{"compound": "Ca3Cd2", "space_group": "P4/mbm", "method": "PBEsol, harmonic", "upper bound over lower bound of the lowest phononic bandgap from DFT-PBEsol (taken as 1 without a gap)": 1, "ZPE (PBEsol) [meV/atom]": 19.6, "phonon entropy at 298 K calculated with the PBEsol functional [J/(mol K)]": 223.0}